Computed values

* Zn₃Al in No. 139: HSE06 hybrid DFT average DOS within approximately ±0.2 eV of the Fermi level 0.277 states/eV per atom, Fermi velocity averaged over the Fermi surface 14.46 10⁵ m/s
* 1T-titanium ditelluride in No. 164, uniaxial [112̄0] strain of +1%: HISS average DOS within approximately ±0.2 eV of the Fermi level 0.235 states/eV per atom, Fermi velocity averaged over the Fermi surface 4.436 10⁵ m/s
* Si4C3Ge in Pmm2: DFT-LDA average DOS within approximately ±0.2 eV of the Fermi level 0.105 states/eV per atom
* BaCaN₄ in No. 5, biaxially strained by -3% in the (001) plane, cell otherwise fixed: MS-PBEl average DOS within approximately ±0.2 eV of the Fermi level 0.461 states/eV per atom
* ScTaP in No. 129: DFT (PBEsol) average DOS within approximately ±0.2 eV of the Fermi level 0.525 states/eV per atom, c11 190.7 GPa, c12 193.5 GPa, c13 72.54 GPa, c33 302.2 GPa, c44 83.79 GPa
* La2Rh2Pd in Immm, (100) surface, 4.6 Å film: DFT (PBEsol) average DOS within approximately ±0.2 eV of the Fermi level 0.622 states/eV per atom
* TiTa in No. 11: DFT-LDA average DOS within approximately ±0.2 eV of the Fermi level 1.471 states/eV per atom, Fermi velocity averaged over the Fermi surface 2.745 10⁵ m/s
* W₂Ir₃Co₃ in No. 187, biaxial ε∥ = +1.5%, (112̄0) plane: DFT (PBEsol) average DOS within approximately ±0.2 eV of the Fermi level 0.729 states/eV per atom, spin polarization P close to the Fermi level 12.24 %, largest on-site spin moment 0.616 μ_B, strain-induced change in total energy 11.65 meV atom⁻¹, half-trace of the in-plane stress tensor (compression negative) 9.514 GPa
* ScAuAg in No. 107, uniaxial [110] strain of -1%: OFR2 average DOS within approximately ±0.2 eV of the Fermi level 0.356 states/eV per atom, Fermi velocity averaged over the Fermi surface 5.555 10⁵ m/s, strain-induced change in total energy 1.137 meV atom⁻¹, σ (uniaxial, tension positive) -1.931 GPa
* NbCu₂ in No. 139: HSE06 hybrid DFT average DOS within approximately ±0.2 eV of the Fermi level 0.606 states/eV per atom, polycrystalline shear modulus in the Voigt-Reuss-Hill approximation 46.11 GPa, polycrystalline Young's modulus (Hill) 125.5 GPa, c11 213.8 GPa, c12 125.9 GPa, c13 121.3 GPa
* Cu₂Ag in No. 227: AM05+SOC (remark: doubtful: the average over energy may be far from the value at the Fermi level itself, and can even change the other way) average DOS within approximately ±0.2 eV of the Fermi level 0.328 states/eV per atom
* Ag₅Al₂ in No. 139, under 5 GPa: r²SCAN+SOC average DOS within approximately ±0.2 eV of the Fermi level 0.213 states/eV per atom
* La₂Co₄InGa₃ in No. 115, uniaxial [001] strain of +1%: DFT (PBEsol) average DOS within approximately ±0.2 eV of the Fermi level 0.637 states/eV per atom, strain-induced change in total energy 0.435 meV atom⁻¹, σ (uniaxial, tension positive) 0.944 GPa
* WCoCu in No. 107: r²SCAN+rVV10 average DOS within approximately ±0.2 eV of the Fermi level 0.600 states/eV per atom, Fermi velocity averaged over the Fermi surface 1.771 10⁵ m/s
* PtSe in No. 160, biaxial ε∥ = +1%, (0001) plane: r2SCAN meta-GGA average DOS within approximately ±0.2 eV of the Fermi level 0.450 states/eV per atom, strain-induced change in total energy 2.273 meV atom⁻¹, half-trace of the in-plane stress tensor (compression negative) 1.830 GPa
* MoCu in No. 221: DFT (PBEsol) average DOS within approximately ±0.2 eV of the Fermi level 1.149 states/eV per atom, Fermi velocity averaged over the Fermi surface 4.396 10⁵ m/s, relative energy E_rel (reference: Pmma structure) 264.0 meV atom⁻¹
* YMn2PbSi in I4mm: rMS-RPBEl (remark: not the ground state) average DOS within approximately ±0.2 eV of the Fermi level 0.476 states/eV per atom, spin polarization P close to the Fermi level -38.40 %, largest on-site spin moment 2.432 μ_B
* MgZn4Se5 in I4/mmm: DFT-LDA average DOS within approximately ±0.2 eV of the Fermi level 0.249 states/eV per atom
* 1T-silicon ditelluride in No. 164, uniaxial [11̄00] strain of +2.4%, laterally clamped: HISS (remark: doubtful: the k-mesh, or the interpolation on it, may be too coarse) average DOS within approximately ±0.2 eV of the Fermi level 0.276 states/eV per atom, Fermi velocity averaged over the Fermi surface 4.814 10⁵ m/s
* TiNi₄In₃ in No. 139: DFT-LDA average DOS within approximately ±0.2 eV of the Fermi level 0.445 states/eV per atom
* Ru₂CuAl in No. 47, cell parameters taken from Pt₂CuAl: DFT (PBEsol) average DOS within approximately ±0.2 eV of the Fermi level 1.430 states/eV per atom, Fermi velocity averaged over the Fermi surface 2.934 10⁵ m/s
* LaScPt2Zn in I-4m2, +3% biaxial strain in the (001) plane: DFT (PBEsol) average DOS within approximately ±0.2 eV of the Fermi level 0.743 states/eV per atom, strain-induced change in total energy 13.34 meV atom⁻¹, half-trace of the in-plane stress tensor (compression negative) 3.381 GPa
* ScCuAg in I4mm: DFT (PBEsol) average DOS within approximately ±0.2 eV of the Fermi level 0.387 states/eV per atom, Fermi velocity averaged over the Fermi surface 5.062 10⁵ m/s, polycrystalline shear modulus in the Voigt-Reuss-Hill approximation 44.75 GPa, polycrystalline Young's modulus (Hill) 118.2 GPa, c11 134.4 GPa, c12 103.2 GPa
* RuRh₂Al₃ in No. 123: WC average DOS within approximately ±0.2 eV of the Fermi level 0.269 states/eV per atom